DFT results

Ga2SeS in R3m was studied in DFT-LDA, where its volume of the conventional unit cell (hexagonal axes) equals 262.6 Å³ and its number of formula units Z equals 3.
Within PET-OMat-S (machine-learned potential), KRb3Sr4Bi3As in I4mm is found to have a volume of the conventional unit cell (Z = 2) of 1119 Å³.
Within GGA-PBEsol, Pb4Sn2Bi2O13 in Imm2 is found to have a volume of the conventional unit cell of 632.8 Å³, a number of formula units Z of 2 and a volume per atom of 15.07 Å³.
intermetallic LaPt5 in P6/mmm was studied in r²SCAN, where its volume of the conventional unit cell equals 112.9 Å³, its number of formula units Z equals 1 and its volume per atom equals 18.81 Å³.
the strontium lanthanum copper nitride SrLa3Cu2N4 in Amm2 was studied in r²SCAN, where its volume of the conventional unit cell equals 350.8 Å³, its number of atoms in the cell equals 20 and its volume per atom equals 17.54 Å³.
VNi2Al in P4/mmm was studied in GGA-PBEsol, where its volume of the conventional unit cell equals 46.47 Å³, its number of atoms in the cell equals 4 and its volume per atom equals 11.62 Å³.
the yttrium ruthenium silicide YRuSi3 in I4mm was studied in r²SCAN, where its volume of the conventional unit cell (Z = 2) equals 169.5 Å³ and its volume per atom equals 16.95 Å³.
the scandium rhodium oxide ScRh3O6 in Pc was studied in r²SCAN, where its volume of the conventional unit cell (Z = 8) equals 828.8 Å³.